Pt<sub>2</sub>ZrS<sub>2</sub>Se<sub>4</sub> in C2/m was studied in rVV10, where its lowest optical phonon at the zone centre (negative if imaginary) equals -66.05 cm⁻¹.
MoNi intermetallic in P4/nmm was studied in EAM (force field) (remark: doubtful: it relaxed to a cell whose proportions differ from the given one's by over 8%), where its lowest optical phonon at the zone centre (negative if imaginary) equals 147.1 cm⁻¹.
Ti<sub>2</sub>TaIn intermetallic in P4/mmm was studied in r2SCAN meta-GGA, where its lowest optical phonon at the zone centre (negative if imaginary) equals 120.1 cm⁻¹.
Within r2SCAN meta-GGA, Al<sub>2</sub>Ga<sub>3</sub>N<sub>4</sub>P in Cm (under biaxial strain of +2% in the (010) plane, other dimensions fixed) is found to have a lowest optical phonon at the zone centre (negative if imaginary) of 115.2 cm⁻¹.
Within SG4, TaP (tantalum phosphide) in I4<sub>1</sub>md (uniaxial strain ∥ [110]: -2.4%, transverse dimensions constant) is found to have a lowest optical phonon at the zone centre (negative if imaginary) of 148.2 cm⁻¹.
Hf<sub>4</sub>CB<sub>3</sub> in P4/mmm was studied in GGA-PBEsol, where its lowest optical phonon at the zone centre (negative if imaginary) equals 86.39 cm⁻¹, its resistivity from phonons at 300 K (in the basal plane) equals 7.334 μΩ cm, its resistivity from phonons at 300 K (along c) equals 18.64 μΩ cm, its electron-phonon coupling constant λ equals 0.314 and its electrons' mean free path at 300 K equals 11.55 nm.
Within GGA-PBEsol, Sr<sub>3</sub>Ga<sub>2</sub>SnGe (strontium gallium tin germanide) in Imm2 is found to have a lowest optical phonon at the zone centre (negative if imaginary) of 52.46 cm⁻¹.
ScAgSSe in Cm was studied in GGA-PBEsol, where its lowest optical phonon at the zone centre (negative if imaginary) equals 60.77 cm⁻¹.